Calculated properties

When TiS (space group P-6m2) is calculated with MACE-MPA-0 (machine-learned potential), the unit cell volume (Z = 1) is 29.93 Å³.
When Al<sub>2</sub>Ge<sub>3</sub>O<sub>9</sub> (space group P321, no. 150) is calculated with DFT (r2SCAN), the unit cell volume (Z = 3) is 569.1 Å³ and the volume per atom is 13.55 Å³.
We ran vdW-DF-C09 on anatase hafnium oxide and found that its unit cell volume is 167.6 Å³ and its number of formula units Z is 4.
We ran DFT (r2SCAN) on Zn<sub>4</sub>TeO<sub>7</sub> (space group F-43m, no. 216) and found that its unit cell volume (48 atoms) is 626.4 Å³.
We ran HISS on InAl<sub>3</sub>PAsSb<sub>2</sub> (space group Amm2, no. 38) and found that its unit cell volume is 420.1 Å³, its number of formula units Z is 2 and its volume per atom is 26.25 Å³.
When Cu<sub>4</sub>LiRh (space group F-43m, no. 216) is calculated with DFT-PBEsol, the unit cell volume (Z = 4) is 296.1 Å³.
When AgY<sub>3</sub>SiSe<sub>7</sub> (space group R3, no. 146) is calculated with r2SCAN+rVV10, the unit cell volume (hexagonal axes) is 949.0 Å³ and the number of atoms in the cell is 36.
When ordered BiI<sub>0.5</sub>Br<sub>2.5</sub> (space group P1, no. 1) is calculated with HSE06+D3(BJ), the unit cell volume (8 atoms) is 279.8 Å³.
When La2InNiB2N2 (space group P-4m2) is calculated with MS0, the unit cell volume (Z = 1) is 115.6 Å³.
We ran DFT-PBEsol on Al<sub>2</sub>Co<sub>3</sub>Cu (space group P4/mmm, no. 123) and found that its unit cell volume (Z = 1) is 66.62 Å³.
We ran PET-MAD-S 1.6 (machine-learned potential) on Sn<sub>4</sub>Ti<sub>6</sub>Zr (space group R-3m, no. 166) and found that its unit cell volume (hexagonal axes) is 635.4 Å³ and its number of formula units Z is 3.
We ran DFT (r2SCAN) on SnInAu (space group Ima2, no. 46) and found that its unit cell volume is 274.3 Å³ and its number of formula units Z is 4.
When SnCu<sub>3</sub>O<sub>4</sub> (space group C2/m, no. 12) is calculated with r2SCAN+U, the unit cell volume is 201.6 Å³ and the number of formula units Z is 2.
We ran DFT (r2SCAN) on ZnVZr<sub>2</sub> (space group P4/mmm, no. 123) and found that its unit cell volume is 75.84 Å³ and its number of formula units Z is 1.
We ran rigid-ion Morse (force field) on SrAl<sub>2</sub>O<sub>4</sub> (strontium aluminate) (space group C2, no. 5) and found that its unit cell volume is 373.1 Å³ and its number of atoms in the cell is 28.
When SbBr2 (space group I4/mcm) is calculated with r2SCAN+rVV10, the unit cell volume (Z = 4) is 365.9 Å³ and the volume per atom is 30.49 Å³.
We ran PET-OMat-S (machine-learned potential) on TaSc<sub>4</sub>Mg<sub>3</sub> (space group P4/mmm, no. 123) and found that its unit cell volume (8 atoms) is 181.6 Å³ and its volume per atom is 22.71 Å³.
When ZrSc<sub>2</sub>CaO<sub>6</sub> (space group P2<sub>1</sub>/c, no. 14) is calculated with PET-OMat-S (machine-learned potential), the unit cell volume (20 atoms) is 260.5 Å³ and the volume per atom is 13.03 Å³.
When GeSn<sub>2</sub>Si (space group Cm, no. 8) is calculated with HISS, the unit cell volume is 462.6 Å³ and the number of formula units Z is 4.
When TaGe2 (space group P6222) is calculated with DFT-PBEsol, the unit cell volume is 142.6 Å³ and the number of formula units Z is 3.
When Heusler AlNi<sub>2</sub>Hf is calculated with DFT-PBEsol, the unit cell volume (16 atoms) is 218.4 Å³.
When Mo3Ru4Ti (space group I4/mmm) is calculated with hybrid DFT (HSE06), the unit cell volume (16 atoms) is 232.1 Å³.
When Hf<sub>2</sub>BiCsO<sub>6</sub> (space group Pmn2<sub>1</sub>, no. 31) is calculated with DFT (r2SCAN), the unit cell volume (20 atoms) is 295.0 Å³ and the volume per atom is 14.75 Å³.
We ran DFT-PBEsol on Au<sub>2</sub>Ni<sub>3</sub>CoMn<sub>2</sub>N (space group Fmm2, no. 42) and found that its unit cell volume (36 atoms) is 421.4 Å³ and its volume per atom is 11.70 Å³.
When GeS<sub>2</sub> (germanium disulfide) (space group Pa-3, no. 205) is calculated with RPBE+D3, the unit cell volume is 219.2 Å³ and the number of formula units Z is 4.
We ran DFT (r2SCAN) on Ru<sub>2</sub>Ba<sub>3</sub>O<sub>7</sub> (space group I4/mmm, no. 139) and found that its unit cell volume (Z = 2) is 345.1 Å³.
When V<sub>2</sub>Si (space group P6<sub>3</sub>/mmc, no. 194) is calculated with DFT-PBEsol, the unit cell volume (Z = 2) is 75.97 Å³ and the volume per atom is 12.66 Å³.
We ran PET-OMAD-S (machine-learned potential) on La2Ag3AlSn4 (space group P-4m2) and found that its unit cell volume (Z = 1) is 237.8 Å³.
We ran SevenNet-l3i5 (machine-learned potential) on Al<sub>2</sub>CrV<sub>3</sub>C<sub>2</sub> (space group P3m1, no. 156) and found that its unit cell volume is 94.84 Å³, its number of atoms in the cell is 8 and its volume per atom is 11.85 Å³.
When LaSeI (space group Pmmn, no. 59) is calculated with DFT (r2SCAN), the unit cell volume is 257.0 Å³ and the number of atoms in the cell is 6.
We ran r2SCAN+rVV10 on RhAsTe (space group Pca2<sub>1</sub>, no. 29) and found that its unit cell volume (12 atoms) is 236.8 Å³.
When defect chalcopyrite zinc gallium telluride (space group I-4, no. 82) is calculated with PET-OMAD-S (machine-learned potential), the unit cell volume (Z = 2) is 413.4 Å³.